Computed values

Ag1 Ba2 O8 P2 (C2/m, no. 12), (001) facet, outermost layer O, subsurface O and Ba | r2SCAN | specific surface energy 0.37 J/m^2
Ag3 Al1 Sr1 (Cmcm, no. 63) | r2SCAN (remark: elastically unstable) | C11 74.9 GPa | C12 55.2 GPa | C13 45.3 GPa | C22 106 GPa | C23 44.2 GPa | C33 90.1 GPa
O3 Rb1 Tc1 (P$\bar{1}$, no. 2) | r2SCAN shifted to the HSE06 gap | RI (long-wavelength limit) 2.02 | high-frequency dielectric constant ε$_{∞}$ 4.07 | 589 nm refractive index 2.19 | long-wavelength birefringence 0.527 | 589 nm birefringence 0.830 | threshold energy for direct absorption of 1 per micrometer 2.77 eV
C1 In1 Sc2 Ti1 (P4/mmm, no. 123) | r2SCAN | carbon electric field gradient (V$_{zz}$) -0.64 ×10²¹ V/m² | asymmetry parameter of the electric field gradient at C 0.02